Simulation summary

PBEsol run on Al1 In3 N3 P1 [#8] finished: volume of the unit cell (16 atoms) = 257.5 Å³
r2SCAN+U+rVV10 run on Cl2 Mn2 O1 [#70] finished: volume of the unit cell (Z = 8) = 715.6 Å³